Computed values

Formula, Space group, Method, Result
ScTaNi2Pt4, Pmm2, r2SCAN, resistivity times mean free path along worst axis 26.4 ×10⁻¹⁶ Ω m²
Rb2Mo3As3, P-6m2, r²SCAN+rVV10, resistivity times mean free path along worst axis 195 ×10⁻¹⁶ Ω m²
Ti2TaW, Imma, r2SCAN, resistivity times mean free path along worst axis 14.6 ×10⁻¹⁶ Ω m²; spin polarisation of current 10 %
Y2RhSn, P4/mmm, r2SCAN, resistivity times mean free path along worst axis 20.1 ×10⁻¹⁶ Ω m²
InV2Cl6, P-31m, r²SCAN+U+rVV10, resistivity times mean free path along worst axis 468 ×10⁻¹⁶ Ω m²; spin polarisation of current 29 %
La2Rh5Cu2Sb, P4/mbm, r2SCAN, resistivity times mean free path along worst axis 22.2 ×10⁻¹⁶ Ω m²
Sc6InAl, P4/mmm, r2SCAN, resistivity times mean free path along worst axis 23.9 ×10⁻¹⁶ Ω m²; spin polarisation of current 23 %
Hf3Ni2Cu4, P-62m, r2SCAN, resistivity times mean free path along worst axis 22.9 ×10⁻¹⁶ Ω m²
Sc4Au3Zn, R-3m, r2SCAN, resistivity times mean free path along worst axis 14.8 ×10⁻¹⁶ Ω m²
Y6PdAl, I4/mmm, r2SCAN, resistivity times mean free path along worst axis 64.8 ×10⁻¹⁶ Ω m²
HfCuAu, P4/mmm, r2SCAN, resistivity times mean free path along worst axis 39.2 ×10⁻¹⁶ Ω m²; spin polarisation of current 10 %
LaMg3Pd2, C2/m, r2SCAN, resistivity times mean free path along worst axis 23.7 ×10⁻¹⁶ Ω m²
La2CoIr3Ge4, P-4m2, r2SCAN, resistivity times mean free path along worst axis 56.8 ×10⁻¹⁶ Ω m²
CaV2B6, Immm, r2SCAN, resistivity times mean free path along worst axis 17.1 ×10⁻¹⁶ Ω m²
Ag2Al3, R-3m, r2SCAN, resistivity times mean free path along worst axis 17.4 ×10⁻¹⁶ Ω m²
Ca4ZnIn2, R-3m, r2SCAN, resistivity times mean free path along worst axis 32.2 ×10⁻¹⁶ Ω m²; spin polarisation of current -2 %
Sc2Pt4InSi, Amm2, r2SCAN, resistivity times mean free path along worst axis 57.1 ×10⁻¹⁶ Ω m²
AgGa3, Pmm2, r2SCAN, resistivity times mean free path along worst axis 16.8 ×10⁻¹⁶ Ω m²
Nb6VAu, Cmmm, r2SCAN, resistivity times mean free path along worst axis 15.7 ×10⁻¹⁶ Ω m²; spin polarisation of current -1 %
CaBi2F11, Ibam, r2SCAN, resistivity times mean free path along worst axis 423 ×10⁻¹⁶ Ω m²
La2Mg2In3, Cmcm, r2SCAN, resistivity times mean free path along worst axis 79.0 ×10⁻¹⁶ Ω m²
SrNiSn4, Cmcm, r2SCAN, resistivity times mean free path along worst axis 16.3 ×10⁻¹⁶ Ω m²
La2Pt4Ga3As, P-4m2, r2SCAN, resistivity times mean free path along worst axis 78.9 ×10⁻¹⁶ Ω m²
Mg4Pt2Au3, C2/m, r2SCAN, resistivity times mean free path along worst axis 14.7 ×10⁻¹⁶ Ω m²